Calculated properties

Calculations on LaO₂TeY (space group I4mm, #107) (300 K) with r²SCAN yield a frequency at 50% cumulative lattice thermal conductivity of 70 cm^-1 and a frequency at 90% cumulative lattice thermal conductivity of 375 cm^-1.

With r²SCAN, we obtain for spinel mercury chromium sulfide (300 K) a frequency at 50% cumulative lattice thermal conductivity of 57 cm^-1 and a frequency at 90% cumulative lattice thermal conductivity of 195 cm^-1.

With r²SCAN, we obtain for Na3Ca2TaO6 (space group Fddd) (at 300 K) a frequency at 50% cumulative lattice thermal conductivity of 64 cm^-1 and a frequency at 90% cumulative lattice thermal conductivity of 174 cm^-1.

With r²SCAN+rVV10, we obtain for antifluorite sodium selenide (space group Fm-3m, #225) (300 K) a frequency at 50% cumulative lattice thermal conductivity of 65 cm^-1 and a frequency at 90% cumulative lattice thermal conductivity of 158 cm^-1.

With r²SCAN+rVV10, we obtain for Ba₄GeP₄ (space group P-43n, #218) (600 K) a frequency at 50% cumulative lattice thermal conductivity of 28 cm^-1 and a frequency at 90% cumulative lattice thermal conductivity of 46 cm^-1.

Calculations on ordered Mg₀.₉₃₇₅Zn₀.₀₆₂₅O (space group P4/mmm, #123) (600 K) with r²SCAN yield a frequency at 50% cumulative lattice thermal conductivity of 105 cm^-1 and a frequency at 90% cumulative lattice thermal conductivity of 399 cm^-1.

With r²SCAN, we obtain for Gd₂O₅Zr (space group Cmcm, #63) (600 K) a frequency at 50% cumulative lattice thermal conductivity of 55 cm^-1 and a frequency at 90% cumulative lattice thermal conductivity of 188 cm^-1.

Calculations on β-selenium(IV) oxide (300 K) with r²SCAN+rVV10 yield a frequency at 90% cumulative lattice thermal conductivity of 550 cm^-1.

Calculations on MnGa4 (space group Im-3m) (at 600 K) with r²SCAN yield a frequency at 50% cumulative lattice thermal conductivity of 72 cm^-1 and a frequency at 90% cumulative lattice thermal conductivity of 207 cm^-1.

Calculations on CoPO4 (space group Pnma) (at 300 K) with r²SCAN+U yield a frequency at 50% cumulative lattice thermal conductivity of 71 cm^-1 and a frequency at 90% cumulative lattice thermal conductivity of 169 cm^-1.

With r²SCAN, we obtain for Er₄FNa₅O₁₆Si₄ (space group I-4, #82) (300 K) a frequency at 50% cumulative lattice thermal conductivity of 54 cm^-1 and a frequency at 90% cumulative lattice thermal conductivity of 196 cm^-1.

With r²SCAN, we obtain for O₆RuY₃ (space group R-3, #148) (600 K) a frequency at 50% cumulative lattice thermal conductivity of 66 cm^-1 and a frequency at 90% cumulative lattice thermal conductivity of 183 cm^-1.

With r²SCAN, we obtain for KAlP4O12 (space group C2/m) (at 600 K) a frequency at 90% cumulative lattice thermal conductivity of 611 cm^-1.

With r²SCAN+U, we obtain for MoNbO₆Sn (space group P4₂nm, #102) (300 K) a frequency at 50% cumulative lattice thermal conductivity of 77 cm^-1 and a frequency at 90% cumulative lattice thermal conductivity of 206 cm^-1.

Calculations on ordered Ba₀.₈Ca₀.₂Se (space group R-3m, #166) (300 K) with r²SCAN+rVV10 yield a frequency at 50% cumulative lattice thermal conductivity of 54 cm^-1 and a frequency at 90% cumulative lattice thermal conductivity of 98 cm^-1.

With r²SCAN+rVV10, we obtain for Ba₂Br₂O (space group Ibam, #72) (300 K) a frequency at 50% cumulative lattice thermal conductivity of 35 cm^-1 and a frequency at 90% cumulative lattice thermal conductivity of 160 cm^-1.